First-principles data

[r2SCAN+rVV10] amorphous Ge0.34Si0.3Te0.36 (remark: a learned potential made the glass): density = 4.695 g/cm³, Young's modulus = 45.575 GPa, mean coordination = 3.287, mean bond length = 2.523 Å, formation energy = 0.101 eV/atom
[r²SCAN] Y4RuS3 (Pm-3m): density = 5.28 g/cm³, energy above competing phases = 107 meV/atom, states at Fermi level = 0.64 per eV per atom
[r2SCAN+U] cubic CuNaO2 (Fd-3m): density = 4.95 g/cm³, energy above competing phases = 60 meV/atom
[r2SCAN+rVV10] amorphous In70W16Zn14 oxide (remark: a learned potential made the glass): density = 6.857 g/cm³, Young's modulus = 95.516 GPa, mean coordination of the cations = 5.522, mean bond length = 2.097 Å, formation energy = -1.873 eV/atom